First-principles data

Fe2CoNiB4 (space group Amm2) by PET-OMat-S (machine-learned potential) => cell volume 126.4 Å³, number of formula units Z 2
CaWSe₄ (space group I4₁/a) by DFT (PBEsol) => cell volume 643.0 Å³, number of atoms in the cell 24
Fe21Ga7O40 (space group C2) by r²SCAN+U => cell volume 1463 Å³, number of atoms in the cell 136
NbW3S3Se5 (space group Pm) by DFT-LDA => cell volume 229.4 Å³, number of formula units Z 1
Hf₂W₃ (space group R-3m) by OFR2 => cell volume (hexagonal axes, Z = 3) 260.3 Å³
Sc3Sb2Te (space group P-3m1) by HSE06 hybrid DFT => cell volume 151.4 Å³, number of atoms in the cell 6
Co3InN (space group Pm-3m) by r2SCAN meta-GGA => cell volume 55.80 Å³, number of atoms in the cell 5, volume per atom 11.16 Å³
Hf₃S₂Se₂Te₂ (space group C2/m) by rev-vdW-DF2 => cell volume 465.5 Å³, number of atoms in the cell 18